YNiAl2 in Cmcm by vdW-DF-cx => unit cell volume (Z = 4) 279.8 Å³, volume per atom 17.49 Å³
rhombohedral perovskite mercury titanate in R-3c, No. 167 by r²SCAN+U => unit cell volume (hexagonal axes, Z = 6) 343.5 Å³
Hf2NbAu in P4/mmm, No. 123 by TM => unit cell volume (4 atoms) 76.37 Å³
WCo3 in R-3m, No. 166 by r2SCAN => unit cell volume (hexagonal axes) 408.8 Å³, number of atoms in the cell 36, volume per atom 11.36 Å³
In4AlP3Sb2 in R3m, No. 160 by PBEsol => unit cell volume (hexagonal axes) 833.8 Å³, number of formula units Z 3, volume per atom 27.79 Å³
Ga5N4As in Imm2, No. 44 by HSE06 => unit cell volume 263.0 Å³, number of atoms in the cell 20, volume per atom 13.15 Å³
tungsten disilicide (WSi2) in C222, No. 21 by PBEsol => unit cell volume (60 atoms) 801.0 Å³, volume per atom 13.35 Å³
rutile GeO2 in P42/mnm by r2SCAN => unit cell volume (Z = 2) 56.08 Å³, volume per atom 9.346 Å³
Li6FeBr8 in I4/mmm by r²SCAN+U => unit cell volume (30 atoms) 658.2 Å³
cadmium selenide (CdSe) in P3121, No. 152 by PBEsol (remark: doubtful: the cell may not be fully relaxed) => unit cell volume (6 atoms) 150.1 Å³
HfNb2VC4 in P4/mmm by PBEsol => unit cell volume 86.49 Å³, number of formula units Z 1
Hf2Ir3CuSi4 in P-4m2, No. 115 by PET-OMat-S (machine-learned potential) => unit cell volume 155.0 Å³, number of atoms in the cell 10
ZrNbC in R3m, No. 160 by r2SCAN => unit cell volume (hexagonal axes) 140.4 Å³, number of formula units Z 3
NiAlCo in P3m1, No. 156 by PBEsol => unit cell volume (3 atoms) 34.14 Å³
Ta7Co6 in R-3m by PET-MAD-S 1.6 (machine-learned potential) => unit cell volume (hexagonal axes, Z = 3) 550.1 Å³, volume per atom 14.11 Å³
V2Te in P4/nmm, No. 129 by r²SCAN+rVV10 => unit cell volume 110.0 Å³, number of formula units Z 2, volume per atom 18.33 Å³